Computed values

r2SCAN with HSE06 band edges predicts that tungsten/gallium antimonide (110) (remark: this method failed a lab check: a barrier's change between two contacts on one III–V crystal; this method failed a lab check: a barrier's change between two nitrides or other such compounds on Si or Ge) has an n-type barrier height of 0.15 eV and a p-type barrier height of 0.39 eV.